Calculated properties

According to r²SCAN+rVV10, Sc3Sb2S [P-3m1, #164] has a formation energy per atom of -1.4 eV/atom.
According to r²SCAN, ScNi4Si3 [Amm2, #38] has a formation energy per atom of -0.7 eV/atom.